DFT results

RbLuF4 (space group Cmcm) by DFT-r2SCAN -> unit cell volume (Z = 4) 471.1 Å³
CuAuF4 (space group C2/m) by rVV10 -> unit cell volume 168.0 Å³, number of formula units Z 2
YLuV2Se8 (space group I-4) by TM -> unit cell volume (Z = 2) 584.4 Å³
La3Ag2Zn2 (space group Immm) by DFT-r2SCAN -> unit cell volume (14 atoms) 362.5 Å³
chalcopyrite copper gallium selenide (space group I-42d) by DFT-r2SCAN -> unit cell volume 349.0 Å³, number of formula units Z 4, volume per atom 21.81 Å³
BiAsTe3 (space group C2/m) by DFT (LDA) -> unit cell volume 611.1 Å³, number of atoms in the cell 20
A15 Nb3Ga by DFT-HSE06 -> unit cell volume (8 atoms) 136.5 Å³, volume per atom 17.06 Å³
Hf2TaMoSi4 (space group Pmm2) by DFT-r2SCAN (remark: doubtful: it relaxed to a cell whose proportions differ from the given one's by over 8%) -> unit cell volume 131.7 Å³, number of atoms in the cell 8
LaAgOTe (space group P4/mmm) by DFT-r2SCAN -> unit cell volume 364.3 Å³, number of atoms in the cell 16
double perovskite Nd2CoMnO6 by DFT-HSE06 -> unit cell volume (Z = 2) 230.2 Å³
Zr6Os7Ga16 (space group Fm-3m) by DFT-r2SCAN -> unit cell volume 1886 Å³, number of formula units Z 4
MnFePd6 (space group Fm-3m) by DFT-r2SCAN -> unit cell volume 466.9 Å³, number of formula units Z 4
low-temperature phase MnBi (space group P63/mmc) by DFT-r2SCAN -> unit cell volume 97.28 Å³, number of formula units Z 2, volume per atom 24.32 Å³
Mg5Al2Zn (space group Amm2) by SevenNet-l3i5 (machine-learned potential) -> unit cell volume 317.8 Å³, number of formula units Z 2
MnP-type rhodium monosilicide by DFT-r2SCAN -> unit cell volume (8 atoms) 109.2 Å³
MoAlSi (space group I4mm) by DFT-r2SCAN -> unit cell volume 85.68 Å³, number of atoms in the cell 6